Computed values

Compound; Space group; System; Functional; Remark; Result
Ca2Pd2Sb; Immm; (100) surface; RPBE; -; "adsorption energy of H by RPBE -0.24 eV; adsorption energy of CO by RPBE -0.94 eV; adsorption energy of H less that of CO by RPBE 0.70 eV"
Hf6GeSb2; P-62m; -; DFT-r2SCAN; -; "mean Bader charge (Hf) 0.96 e; mean Bader charge (Ge) -2.05 e; mean Bader charge (Sb) -1.87 e"
Y4Cu3AgSe8; P3m1; -; DFT-PBEsol; -; volume 23.0 Å³/atom
Fe5CoRh2; P42/mmc; -; DFT-PBEsol; -; "energy relative to the I4/mmm order -11.26 meV/atom; Poisson's ratio (Hill average) 0.303; longitudinal speed of sound in a polycrystal 6.112 km/s; transverse speed of sound in a polycrystal 3.249 km/s; elastic Debye temperature 470.6 K"
Y6Pt2Te3Se; C2/m; -; r²SCAN+rVV10; -; "absorption of a small sphere in water (400 to 700 nm) 10 μm²/μm³; absorption of a small sphere in water (700 to 1350 nm) 14 μm²/μm³"
TiNbP2; P-3m1; -; DFT-r2SCAN; -; "plasma frequency 2.88 eV; rms Fermi velocity 2.84 ×10⁵ m/s; resistivity times mean free path 19.1 ×10⁻¹⁶ Ω m²; lowest plasma frequency 2.17 eV; highest plasma frequency 3.18 eV; resistivity times mean free path along best axis 16.0 ×10⁻¹⁶ Ω m²"
melt-quenched amorphous Te–O (33.3 at.% Te and 66.7 at.% O); -; H at the O position, mean over sites; DFT-HSE06; "this method failed its lab check; a learned potential made the glass"; effective correlation energy U (charge 0) -1.11 eV
CaRhP; P213; S substituting for P, 1 in 8; DFT-PBEsol; -; density of states within about 0.4 eV of the Fermi level 0.321 states/eV per atom
perovskite SrBiO3; -; (010) face, outermost layer O, subsurface O and SrO; DFT-r2SCAN; -; surface energy 0.75 J/m2
C5H6N3Br; P-1; -; r²SCAN+rVV10; -; "elastic constant (C11) 14.0 GPa; elastic constant (C12) 8.4 GPa; elastic constant (C13) 7.2 GPa; elastic constant (C22) 25.5 GPa; elastic constant (C23) 3.7 GPa; elastic constant (C33) 28.4 GPa"
PtIn7V7O28(SO4); P1; -; r²SCANh; -; energy of formation -2.12 eV/atom
Li3PdNp2S6; C2/m; -; DFT-r2SCAN; -; "hole mass (along b) 5.1 m_e; hole mass (at 6° from [101]) 5.9 m_e; hole mass (at 6° from [10−1]) 9.7 m_e"
Cs2SbI5; I4mm; -; r²SCAN+rVV10; -; "electron mass (in the ab plane) 0.57 m_e; electron mass (along c) 0.86 m_e"
Bi3BS6; Cmc21; -; DFT-r2SCAN; -; "energy above hull 73 meV/atom; cohesive energy 3.45 eV/atom; density 5.91 g/cm³; formation energy with spin-orbit coupling -0.270 eV/atom"
Ir2CoAl4; R-3m; -; DFT-r2SCAN; -; lowest optical phonon at the zone centre (negative if imaginary) 76.58 cm⁻¹
ScPd2Au; Pmmn; -; DFT-r2SCAN; -; "colour CIELAB (L*) 74; colour CIELAB (a*) 1; colour CIELAB (b*) -2; colour CIELAB (C*) 2"